Calculated properties

| compound | symmetry | case | method | remark | result |
|---|---|---|---|---|---|
| MnP4 | Cc | electrons | r2SCAN + SOC | The undoped crystal's own electrons and holes change the coefficient by 10 μV/K or more up to 10¹⁸ per cm³ at 600 K and up to 10²⁰ at 900 K, and the second set's often at heavier doping and lower temperature too. Those values, of which some even have their sign reversed, hang on the gap, and on giving electrons and holes the same relaxation time. r2SCAN usually makes a gap too narrow. HSE06 gives these bands a gap of 1.70 eV | Seebeck coefficient at 900 K (doping 1e+18 per cm³) 130 μV/K; Seebeck coefficient at 900 K (doping 1e+19 per cm³) -124 μV/K; Seebeck coefficient at 900 K (doping 1e+20 per cm³) -381 μV/K; Seebeck coefficient at 900 K (doping 1e+21 per cm³) -196 μV/K |
| Bi3ScSe6 | P21/m | holes | r2SCAN + SOC | The undoped crystal's own electrons and holes change the coefficient by 10 μV/K or more up to 10¹⁹ per cm³ at 600 K and up to 10²⁰ at 900 K, and the second set's often at heavier doping and lower temperature too. Those values, of which some even have their sign reversed, hang on the gap, and on giving electrons and holes the same relaxation time. r2SCAN usually makes a gap too narrow. HSE06 gives these bands a gap of 0.56 eV | Seebeck coefficient at 900 K (doping 1e+18 per cm³) -94 μV/K; Seebeck coefficient at 900 K (doping 1e+19 per cm³) -2 μV/K; Seebeck coefficient at 900 K (doping 1e+20 per cm³) 213 μV/K; Seebeck coefficient at 900 K (doping 1e+21 per cm³) 98 μV/K |
| half-Heusler BiRhZr | - | hole transport | r2SCAN + SOC | The undoped crystal's own electrons and holes change the coefficient by 10 μV/K or more up to 10¹⁸ per cm³ at 900 K, and the second set's often at heavier doping and lower temperature too. Those values hang on the gap, and on giving electrons and holes the same relaxation time. HSE06 gives these bands a gap of 1.25 eV | Seebeck coefficient at 900 K (doping 1e+18 per cm³) 540 μV/K; Seebeck coefficient at 900 K (doping 1e+19 per cm³) 486 μV/K; Seebeck coefficient at 900 K (doping 1e+20 per cm³) 296 μV/K; Seebeck coefficient at 900 K (doping 1e+21 per cm³) 144 μV/K |
| LiNiH3 | Pm-3m | electrons | r2SCAN + SOC | The undoped crystal's own electrons and holes change the coefficient by 10 μV/K or more up to 10²¹ per cm³ at 300 K, up to 10²¹ at 600 K and up to 10²¹ at 900 K, and the second set's often at heavier doping and lower temperature too. Those values hang on the overlap, and on giving electrons and holes the same relaxation time. r2SCAN can close a real gap. HSE06 gives these bands no gap | Seebeck coefficient at 900 K (doping 1e+18 per cm³) -5 μV/K; Seebeck coefficient at 900 K (doping 1e+19 per cm³) -5 μV/K; Seebeck coefficient at 900 K (doping 1e+20 per cm³) -5 μV/K; Seebeck coefficient at 900 K (doping 1e+21 per cm³) -5 μV/K |
| PbSO4 (plumbous sulfate) | Pnma | conduction-band electrons | r2SCAN + SOC | - | Seebeck coefficient at 900 K (doping 1e+18 per cm³) -798 μV/K; Seebeck coefficient at 900 K (doping 1e+19 per cm³) -599 μV/K; Seebeck coefficient at 900 K (doping 1e+20 per cm³) -401 μV/K; Seebeck coefficient at 900 K (doping 1e+21 per cm³) -204 μV/K |
| C4H6ClLiO6 | P-1 | hole transport | r2SCAN + SOC | The holes are so heavy that they may hop rather than move in bands, which the calculation assumes | Seebeck coefficient at 900 K (doping 1e+18 per cm³) 867 μV/K; Seebeck coefficient at 900 K (doping 1e+19 per cm³) 669 μV/K; Seebeck coefficient at 900 K (doping 1e+20 per cm³) 470 μV/K; Seebeck coefficient at 900 K (doping 1e+21 per cm³) 270 μV/K |
| Ge2In6O9Pt | Fm-3m | conduction-band electrons | r2SCAN + SOC | - | Seebeck coefficient at 900 K (doping 1e+18 per cm³) -592 μV/K; Seebeck coefficient at 900 K (doping 1e+19 per cm³) -396 μV/K; Seebeck coefficient at 900 K (doping 1e+20 per cm³) -214 μV/K; Seebeck coefficient at 900 K (doping 1e+21 per cm³) -73 μV/K |
| Au2BaP4 | Fddd | conduction-band electrons | HSE06 + SOC | - | Seebeck coefficient at 900 K (doping 1e+18 per cm³) 22 μV/K; Seebeck coefficient at 900 K (doping 1e+19 per cm³) -429 μV/K; Seebeck coefficient at 900 K (doping 1e+20 per cm³) -294 μV/K; Seebeck coefficient at 900 K (doping 1e+21 per cm³) -124 μV/K |
| BiMgO6Te | P-31c | hole transport | r2SCAN + SOC | The undoped crystal's own electrons and holes change the coefficient by 10 μV/K or more up to 10²¹ per cm³ at 300 K, up to 10²¹ at 600 K and up to 10²¹ at 900 K, and the second set's often at heavier doping and lower temperature too. Those values hang on the overlap, and on giving electrons and holes the same relaxation time. r2SCAN can close a real gap. HSE06 gives these bands no gap | Seebeck coefficient at 900 K (doping 1e+18 per cm³) 11 μV/K; Seebeck coefficient at 900 K (doping 1e+19 per cm³) 11 μV/K; Seebeck coefficient at 900 K (doping 1e+20 per cm³) 11 μV/K; Seebeck coefficient at 900 K (doping 1e+21 per cm³) 12 μV/K |
| K2YF5 (dipotassium yttrium pentafluoride) | Pnma | conduction-band electrons | HSE06 + SOC | - | Seebeck coefficient at 900 K (doping 1e+18 per cm³) -559 μV/K; Seebeck coefficient at 900 K (doping 1e+19 per cm³) -362 μV/K; Seebeck coefficient at 900 K (doping 1e+20 per cm³) -179 μV/K |
| SrCa2As2 | P-3m1 | holes | HSE06 + SOC | - | Seebeck coefficient at 900 K (doping 1e+18 per cm³) 687 μV/K; Seebeck coefficient at 900 K (doping 1e+19 per cm³) 490 μV/K; Seebeck coefficient at 900 K (doping 1e+20 per cm³) 298 μV/K; Seebeck coefficient at 900 K (doping 1e+21 per cm³) 145 μV/K |
| BiCa2GaO6 | P2_1/c | conduction-band electrons | r2SCAN + SOC | - | Seebeck coefficient at 900 K (doping 1e+18 per cm³) -580 μV/K; Seebeck coefficient at 900 K (doping 1e+19 per cm³) -383 μV/K; Seebeck coefficient at 900 K (doping 1e+20 per cm³) -196 μV/K; Seebeck coefficient at 900 K (doping 1e+21 per cm³) -66 μV/K |
| Bi4GeSTe6 | P-3m1 | hole transport | r2SCAN + SOC | The undoped crystal's own electrons and holes change the coefficient by 10 μV/K or more up to 10¹⁹ per cm³ at 300 K, up to 10²⁰ at 600 K and up to 10²⁰ at 900 K, and the second set's often at heavier doping and lower temperature too. Those values, of which some even have their sign reversed, hang on the gap, and on giving electrons and holes the same relaxation time. r2SCAN can close a real gap. HSE06 gives these bands a gap of 0.06 eV | Seebeck coefficient at 900 K (doping 1e+20 per cm³) 103 μV/K; Seebeck coefficient at 900 K (doping 1e+21 per cm³) 85 μV/K |
| CuO8P3 | C2/m | conduction-band electrons | HSE06 + SOC | - | Seebeck coefficient at 900 K (doping 1e+18 per cm³) -602 μV/K; Seebeck coefficient at 900 K (doping 1e+19 per cm³) -405 μV/K; Seebeck coefficient at 900 K (doping 1e+20 per cm³) -220 μV/K; Seebeck coefficient at 900 K (doping 1e+21 per cm³) -100 μV/K |
| Ba5Hf4S13 | I4/mmm | electrons | r2SCAN + SOC | The undoped crystal's own electrons and holes change the coefficient by 10 μV/K or more up to 10¹⁸ per cm³ at 900 K, and the second set's often at heavier doping and lower temperature too. Those values hang on the gap, and on giving electrons and holes the same relaxation time. r2SCAN usually makes a gap too narrow. HSE06 gives these bands a gap of 1.37 eV | Seebeck coefficient at 900 K (doping 1e+18 per cm³) -468 μV/K; Seebeck coefficient at 900 K (doping 1e+19 per cm³) -336 μV/K; Seebeck coefficient at 900 K (doping 1e+20 per cm³) -153 μV/K |
| Bi3O6Sc | P2_1/c | conduction-band electrons | r2SCAN + SOC | - | Seebeck coefficient at 900 K (doping 1e+18 per cm³) -654 μV/K; Seebeck coefficient at 900 K (doping 1e+19 per cm³) -457 μV/K; Seebeck coefficient at 900 K (doping 1e+20 per cm³) -273 μV/K; Seebeck coefficient at 900 K (doping 1e+21 per cm³) -146 μV/K |
| Bi4O4Se3 | Amm2 | electrons | r2SCAN + SOC | The undoped crystal's own electrons and holes change the coefficient by 10 μV/K or more up to 10¹⁹ per cm³ at 600 K and up to 10²⁰ at 900 K, and the second set's often at heavier doping and lower temperature too. Those values, of which some even have their sign reversed, hang on the gap, and on giving electrons and holes the same relaxation time. r2SCAN usually makes a gap too narrow. HSE06 gives these bands a gap of 0.71 eV | Seebeck coefficient at 900 K (doping 1e+18 per cm³) 74 μV/K; Seebeck coefficient at 900 K (doping 1e+19 per cm³) -44 μV/K; Seebeck coefficient at 900 K (doping 1e+20 per cm³) -234 μV/K; Seebeck coefficient at 900 K (doping 1e+21 per cm³) -98 μV/K |
| monoclinic LiYO2 | P21/c | holes | HSE06 + SOC | - | Seebeck coefficient at 900 K (doping 1e+18 per cm³) 839 μV/K; Seebeck coefficient at 900 K (doping 1e+19 per cm³) 641 μV/K; Seebeck coefficient at 900 K (doping 1e+20 per cm³) 442 μV/K; Seebeck coefficient at 900 K (doping 1e+21 per cm³) 244 μV/K |
| SiO2 (silicon(IV) oxide) | Cmc2_1 | conduction-band electrons | HSE06 + SOC | - | Seebeck coefficient at 900 K (doping 1e+18 per cm³) -562 μV/K; Seebeck coefficient at 900 K (doping 1e+19 per cm³) -365 μV/K; Seebeck coefficient at 900 K (doping 1e+20 per cm³) -175 μV/K |
| Mg2SnO4 (magnesium orthostannate) | Pbam | conduction-band electrons | HSE06 + SOC | - | Seebeck coefficient at 900 K (doping 1e+18 per cm³) -494 μV/K; Seebeck coefficient at 900 K (doping 1e+19 per cm³) -298 μV/K; Seebeck coefficient at 900 K (doping 1e+20 per cm³) -125 μV/K |
| In2AlSb3 | I-4m2 | electrons | HSE06 + SOC | - | Seebeck coefficient at 900 K (doping 1e+18 per cm³) -376 μV/K; Seebeck coefficient at 900 K (doping 1e+19 per cm³) -248 μV/K; Seebeck coefficient at 900 K (doping 1e+20 per cm³) -175 μV/K |
| GeIn2S4 | Pnma | hole transport | HSE06 + SOC | - | Seebeck coefficient at 900 K (doping 1e+18 per cm³) 654 μV/K; Seebeck coefficient at 900 K (doping 1e+19 per cm³) 458 μV/K; Seebeck coefficient at 900 K (doping 1e+20 per cm³) 263 μV/K; Seebeck coefficient at 900 K (doping 1e+21 per cm³) 65 μV/K |
| HoAs | Fm-3m | holes | HSE | - | Seebeck coefficient at 900 K (doping 1e+18 per cm³) -14 μV/K; Seebeck coefficient at 900 K (doping 1e+19 per cm³) -13 μV/K; Seebeck coefficient at 900 K (doping 1e+20 per cm³) -9 μV/K; Seebeck coefficient at 900 K (doping 1e+21 per cm³) 32 μV/K |
| Ge4O9Sn | C2 | conduction-band electrons | HSE06 + SOC | - | Seebeck coefficient at 900 K (doping 1e+18 per cm³) -778 μV/K; Seebeck coefficient at 900 K (doping 1e+19 per cm³) -580 μV/K; Seebeck coefficient at 900 K (doping 1e+20 per cm³) -382 μV/K; Seebeck coefficient at 900 K (doping 1e+21 per cm³) -187 μV/K |